Calculated properties

When the Ru-Rh-Co compound RuRhCo2 (space group Cm) is calculated with DFT-PBE (remark: another spin order may be lower), the magnetic moment is 3.08 μB per formula unit.

When indium vanadium bromide (In2VBr4) (space group Pbam) is calculated with r2SCAN+U+rVV10, the total spin moment is 3.00 μB/formula unit.

When holmium indium telluride (Ho2InTe) (space group Cmcm) is calculated with r2SCAN+rVV10 (remark: 4f moments left out), the net magnetic moment is 0.00 μB per formula unit.

When L12-ordered CrPt3 is calculated with WC, the magnetic moment is 2.68 μB per formula unit.

We ran DFT (r2SCAN) on lead cerium vanadium oxide (PbCeV2O8) (space group I-4m2) and found that its total magnetization per formula unit is 0.00 Bohr magnetons.

We ran DFT (r2SCAN) on Ag7MgAl7RuF32 (space group P1) (remark: the magnetic order is undecided) and found that its total spin moment is 4.00 μB per formula unit.

We ran r2SCAN+rVV10 on Na2Pd5SiI2Br2 (space group I4/mmm) and found that its magnetic moment is 0.00 μB/formula unit.

We ran DFT (r2SCAN) on MnFeZn6 (space group P4/mmm) and found that its net magnetic moment is 5.6 μB per formula unit.